First-principles data

Q: What does DFT (r2SCAN) give for La3BeSbS7 in P63 (at 300 K)?
A: The lattice thermal conductivity is 1.2 W/(m K), the isotopically pure lattice thermal conductivity is 1.2 W/(m K), the lattice thermal conductivity in 100 nm grains is 0.91 W/(m K), the lattice thermal diffusivity is 0.74 mm²/s, the isochoric heat capacity is 1.58 MJ/(m³ K) and the heat capacity weighted anharmonic linewidth percent of frequency is 2.4.

Q: What does DFT (r2SCAN) give for tetragonal Fe2B in I4/mcm?
A: The electrons per atom (filled shells, Fe 3d) is 6.7, the band centre from the Fermi level (filled shells, Fe 3d) is -2.95 eV, the electrons per atom (filled shells, B 2p) is 2.8 and the band centre from the Fermi level (filled shells, B 2p) is -5.07 eV.

Task: estimate the DFT (r2SCAN) result for FeIr<sub>6</sub>Ga<sub>5</sub> in Immm, orthorhombic.
Answer: site moments (Fe) 3.37 μB

Q: What does DFT (r2SCAN) give for Sc2SbBi in P63/mmc (+1% biaxial strain in the (0001) plane)?
A: The lattice constant a is 4.252 Å, the lattice constant c is 13.70 Å, the density is 6.513 g/cm³, the mean distance to the nearest neighbour is 2.972 Å, the shortest distance from Sb to its first shell of neighbours is 2.951 Å and the longest distance from Sb to its first shell of neighbours is 2.951 Å.

Q: What does r2SCAN+U give for CuCl2 in I-42d?
A: The bulk modulus is 11 GPa.

Q: What does DFT (r2SCAN) give for EuGe<sub>3</sub> in P6<sub>3</sub>/mmc, hexagonal?
A: The rms displacement along one axis at 0 K (Eu) is 0.041 Å and the rms displacement along one axis at 0 K (Ge) is 0.047 Å.

Q: What does GFN1-xTB (tight binding) give for B<sub>2</sub>PAs in P3m1, trigonal (biaxially strained by +2.4% in the (0001) plane, cell otherwise fixed)?
A: The computed smallest direct gap is 2.392 eV.

Task: estimate the DFT (r2SCAN) result for trigonal Y<sub>2</sub>O<sub>2</sub>S.
Answer: shear modulus 70.7 GPa and Young's modulus 179 GPa